Simulation summary

When the 193Ir Mössbauer spectrum of Ca3Ir2C (C2/c) is calculated with r2SCAN, the isomer shift against Ir metal (Ir) is 2.07 mm/s. We ran r2SCAN on the 193Ir Mössbauer effect in tetragonal PdIrLa2As2O2 (P-4m2) and found that its isomer shift against Ir metal (Ir) is -0.57 mm/s. When the 193Ir Mössbauer effect in orthorhombic Al3Ir2NiTiSc2 (Amm2) is calculated with r2SCAN, the isomer shift against Ir metal (Ir) is 1.58 mm/s. When the 193Ir Mössbauer effect in monoclinic SnIr2Ca2 (C2/c) is calculated with r2SCAN, the isomer shift against Ir metal (Ir) is 1.39 mm/s. We ran r2SCAN on the 193Ir Mössbauer effect in cubic AlIrCoZr (F-43m) and found that its isomer shift against Ir metal (Ir) is 1.13 mm/s. When the 193Ir Mössbauer effect in orthorhombic IrZrSc2 (Pnma) is calculated with r2SCAN, the isomer shift against Ir metal (Ir) is 2.96 mm/s. We ran r2SCAN on the 193Ir Mössbauer spectrum of La4Ir2Sb (Cmcm) and found that its isomer shift against Ir metal (Ir) is 3.54 mm/s. We ran r2SCAN on the 193Ir Mössbauer effect in monoclinic IrSc4Sb (P2_1/m) and found that its isomer shift against Ir metal (Ir) is 2.31 mm/s. When the 193Ir Mössbauer effect in monoclinic IrNi5 (C2/m) is calculated with r2SCAN, the isomer shift against Ir metal (Ir) is 0.89 mm/s. When the 193Ir Mössbauer spectrum of Zr6RuIr (I4/mmm) is calculated with r2SCAN, the isomer shift against Ir metal (Ir) is 1.59 mm/s. We ran r2SCAN on the 193Ir Mössbauer spectrum of Sr4Ti3IrO12 (P4/m) and found that its isomer shift against Ir metal (Ir) is -0.88 mm/s. When the 193Ir Mössbauer effect in orthorhombic Al3Au2IrTi2Hf (Amm2) is calculated with r2SCAN, the isomer shift against Ir metal (Ir) is 1.58 mm/s.